Simulation summary

When TlSrFCl2 in P21/m, #11 is calculated with r2SCAN+rVV10, the volume of the unit cell is 272.1 Å³ and the number of formula units Z is 2.
When Si2N2O in Cmc21, #36 is calculated with PET-OMat-S (machine-learned potential), the unit cell volume (20 atoms) is 243.2 Å³.
When chromium sulfide (CrS) in P63/mmc, #194 is calculated with r2SCAN meta-GGA, the conventional cell volume is 61.23 Å³ and the number of formula units Z is 2.
We ran r2SCAN meta-GGA on LaNi2Be2 intermetallic in I4/mmm, #139 and found that its unit cell volume is 148.0 Å³ and its number of formula units Z is 2.